{"compound": "MgNi3P2", "space_group": "Pmmn", "method": "r2SCAN", "formation energy from the elements [eV/atom]": -0.60}
{"compound": "Mn2PdCuN", "space_group": "P4/mmm", "method": "r2SCAN", "formation energy from the elements [eV/atom]": -0.38}